| crystal | space group | case | method | mean velocity of electrons over their first 50 nm at 100 kV/cm [10⁷ cm/s] | electron mobility along the field by Monte Carlo [cm²/(V s)] |
|---|---|---|---|---|---|
| CsCuMgS<sub>2</sub> | I-4m2, #119 | bands: r2scan, direction: fastest, kelvin: 300, field: 100, length: 50 | Monte Carlo on r2SCAN's valleys | 0.909 | 110 |